First-principles data

Mn2O6SnZn (R3) by r2SCAN+U -> net spin moment (with spin-orbit coupling) 8.00 μB per formula unit